Computed values

1. Sr5Nb4O15 (P-3c1): HSE06 unit cell volume (Z = 2) 636.5 Å³
2. Al₃BC (Pnma): r²SCAN unit cell volume (20 atoms) 241.2 Å³, volume per atom 12.06 Å³
3. HfS₂ (hafnium disulfide) (R-3m): vdW-DF unit cell volume (hexagonal axes) 221.8 Å³, number of formula units Z 3
4. 2H-molybdenum diselenide: r2SCAN+rVV10 unit cell volume (6 atoms) 123.9 Å³
5. ScW₂Re₃B₄ (Pmmm): r²SCAN unit cell volume 114.3 Å³, number of atoms in the cell 10, volume per atom 11.43 Å³
6. Hf₄CN₃ (Amm2): r²SCAN unit cell volume (Z = 2) 195.1 Å³, volume per atom 12.19 Å³
7. Pt (platinum): LDA unit cell volume (4 atoms) 58.93 Å³, volume per atom 14.73 Å³
8. SrPtSb (P-6m2): r2SCAN+rVV10 unit cell volume 79.62 Å³, number of atoms in the cell 3, volume per atom 26.54 Å³
9. Hf₃NbN₄ (Cmmm): PET-OMAD-S (machine-learned potential) unit cell volume 178.7 Å³, number of formula units Z 2, volume per atom 11.17 Å³
10. ScCoB₄ (Pbam): r²SCAN unit cell volume 205.4 Å³, number of formula units Z 4
11. Cu₃Al₅As₂Se₆ (I-43m): r2SCAN+rVV10 unit cell volume 1389 Å³, number of formula units Z 4, volume per atom 21.70 Å³
12. MnFe3Si8 (P4/mmm): r²SCAN unit cell volume (12 atoms) 148.7 Å³
13. Rb₂MgCrF₆ (P4/mmm): HSE06 unit cell volume 290.2 Å³, number of formula units Z 2
14. Ga₄AlP₂Sb₃ (R3m): PBEsol unit cell volume (hexagonal axes) 752.4 Å³, number of formula units Z 3, volume per atom 25.08 Å³
15. BaSn (Cmcm): PET-OMat-S (machine-learned potential) unit cell volume (8 atoms) 326.4 Å³
16. SrNiAl₄ (Pmma): r²SCAN unit cell volume (12 atoms) 228.1 Å³